Simulation summary

crystal & functional & remark & result \\
\hline
Pd8Al21(s) & r2SCAN & - & volume change on formation from the elements -0.810 %; formation enthalpy -1569 kJ/mol; signed distance to the convex hull of competing phases (negative if stable) -5.5 kJ/mol \\
Fe3Sn2 with zinc occupying 6 out of 12 iron sites & r2SCAN & it fails the test of stability & volume change on formation from the elements -5.56 %; formation enthalpy 0.114 eV/atom; signed distance to the convex hull of competing phases (negative if stable) 0.11 eV/atom \\
AuAl2 with bismuth occupying 4 out of 14 aluminum sites & r2SCAN & it fails the test of stability & volume change on formation from the elements 6.29 %; formation enthalpy -0.231 eV/atom; signed distance to the convex hull of competing phases (negative if stable) 0.13 eV/atom \\
CuSn with indium occupying 5 out of 10 tin sites & r2SCAN & - & volume change on formation from the elements -3.66 %; formation enthalpy -0.0353 eV/atom; signed distance to the convex hull of competing phases (negative if stable) 0.0041 eV/atom \\
AuIn2(s) & r2SCAN & - & volume change on formation from the elements 1.14 %; formation enthalpy -90.33 kJ/mol; signed distance to the convex hull of competing phases (negative if stable) -55.62 kJ/mol; Young's modulus of elasticity 62.700 GPa; B0 67.5 GPa; shear modulus 23.3 GPa \\
Cu2Sb & r2SCAN & - & volume change on formation from the elements -11.1 %; formation enthalpy 8.58 kJ/mol; signed distance to the convex hull of competing phases (negative if stable) 8.7 kJ/mol; Young's modulus of elasticity 108 GPa; B0 102 GPa; shear modulus 41 GPa \\
Ni2In3(s) & r2SCAN & - & volume change on formation from the elements -11.9 %; formation enthalpy -107.5 kJ/mol; signed distance to the convex hull of competing phases (negative if stable) -10.0 kJ/mol \\
Ag2Ga with zinc occupying 9 out of 18 silver sites & r2SCAN & it fails the test of stability & volume change on formation from the elements -1.88 %; formation enthalpy 0.0501 eV/atom; signed distance to the convex hull of competing phases (negative if stable) 0.072 eV/atom \\
Ni13In9 with zinc occupying 1 out of 13 nickel sites & r2SCAN & - & volume change on formation from the elements -14.2 %; formation enthalpy -0.132 eV/atom; signed distance to the convex hull of competing phases (negative if stable) 0.074 eV/atom \\
Cu10Sn3 with zinc occupying 3 out of 6 tin sites & r2SCAN & it fails the test of stability & volume change on formation from the elements -4.58 %; formation enthalpy -0.0135 eV/atom; signed distance to the convex hull of competing phases (negative if stable) 0.024 eV/atom \\
Cu3Sn with indium occupying 1 out of 10 tin sites & r2SCAN & - & volume change on formation from the elements -9.31 %; formation enthalpy -0.00364 eV/atom; signed distance to the convex hull of competing phases (negative if stable) 0.023 eV/atom \\
Pd2In with zinc occupying 2 out of 8 indium sites & r2SCAN & - & volume change on formation from the elements -9.80 %; formation enthalpy -0.547 eV/atom; signed distance to the convex hull of competing phases (negative if stable) 0.012 eV/atom \\